First-principles data

- Sr2US4 [Pbam]: r2SCAN+rVV10 calculated direct band gap 0.81 eV